Simulation summary

Formula & Space group & Functional & Result \\
\hline
Na2Ni3(PO4)2(OH)2 & C2/m & r2SCAN meta-GGA & unit cell volume (38 atoms) 384.9 Å³; volume per atom 10.13 Å³ \\
V$_{3}$Cr$_{2}$GaSn$_{2}$ & I4/m, No. 87 & r2SCAN meta-GGA & volume of the unit cell 523.8 Å³; number of formula units Z 4 \\